DFT results

With r2SCAN+U+rVV10, we obtain for CsNpVCl6 (P312) a convex hull distance ΔE_hull of 100 meV/atom, a density of 3.43 g/cm^3 and a formation enthalpy with spin-orbit coupling of -2.061 eV/atom.
Calculations on a dilute Cu solute in ZrTa2C3 (C2/c) with r²SCAN yield a solution energy of Cu of 2.82 eV, a Cu solution enthalpy at saturation of 2.82 eV, a Cu-induced volume change per dopant atom of 8.6 Å³ and an enthalpy of solution at saturation relative to that from the pure element of 0.00 eV.
Calculations on monoclinic C₄H₁₂N₂O₁₀Se₂V₂ (P2₁/c) with r2SCAN+rVV10 yield an electron occupation of the 2p subshell per nitrogen atom of 3.6, a normalized first moment of the occupied N 2p projected density of states about the VBM of -6.91 eV, an electron occupation of the 1s subshell per hydrogen atom of 0.6, a normalized first moment of the occupied H 1s projected density of states about the VBM of -5.61 eV, an electron occupation of the 3d subshell per vanadium atom of 2.9 and a normalized first moment of the occupied V 3d projected density of states about the VBM of -2.85 eV.
With r²SCAN, we obtain for tetragonal Fe4 In1 Ti5 (P4/mmm) an unscreened Drude ħω_p of 4.03 eV, a minimum principal-axis bare plasma energy ħω_p,min of 3.03 eV, a lowest plasmon frequency of 14.68 eV, a solar energy absorption of an opaque layer of 44 %, a VLT (10 nm film) of 23 % and a spectral extent of optical hyperbolicity of 0.00 eV.
With r²SCAN, we obtain for a neutral In vacancy (VIn) in antiperovskite Sc₃InN (Pm-3m) (under indium-rich conditions) an energy of formation with atoms fixed at their unrelaxed positions of 4.56 eV.
Calculations on 4H-SnS₂ with r2SCAN + spin-orbit coupling yield an intrinsic Seebeck coefficient at 900 K of -558 uV/K.
With HSE, we obtain for trigonal Ca1 F6 Rh1 (P312) a largest sphere-integrated Rh moment magnitude of 0.63 μB.
Calculations on tetragonal Al4 Mn1 Ru5 (P4/mmm) with r²SCAN (remark: metallic, and in good metals electrons carry most of the heat) yield a B/G of 1.78, a compressional wave velocity of 6.76 km/s, a transverse elastic wave velocity vt of 3.83 km/s, a mean sound speed of 4.26 km/s, a Debye temperature θD of 536 K and a minimum lattice thermal conductivity κ_min of 1.4 W/m-K.
Calculations on monoclinic Ge2 Mg1 Sr1 Zn2 (C2/m) with r²SCAN yield a near-Fermi-level density of states (DOS, window half-width ≈ 0.4 eV) of 0.131 states/eV per atom.
With r2SCAN + spin-orbit coupling, we obtain for Cu3AsO4 (P-43m) (remark: The undoped crystal's own electrons and holes change the coefficient by 10 μV/K or more up to 10²¹ per cm³ at 300 K, up to 10²¹ at 600 K and up to 10²¹ at 900 K, and the second set's often at heavier doping and lower temperature too. Those values, of which some even have their sign reversed, hang on the overlap, and on giving electrons and holes the same relaxation time. r2SCAN can close a real gap. HSE06 gives these bands a gap of 0.36 eV) an intrinsic electrical conductivity divided by the relaxation time at 300 K of 47 ×10¹⁸ per Ω m s, an intrinsic electrical conductivity divided by the relaxation time at 600 K of 51 ×10¹⁸ per Ω m s and an intrinsic electrical conductivity divided by the relaxation time at 900 K of 56 ×10¹⁸ per Ω m s.
Calculations on PaU2S6 (Immm) with r²SCAN yield an electronic density of states at the Fermi level N(EF) of 0.32 per eV per atom.
With OFR2, we obtain for tetragonal Ag1 Cu1 Ir1 (P4/nmm) a calculated bandgap of 0.00 eV.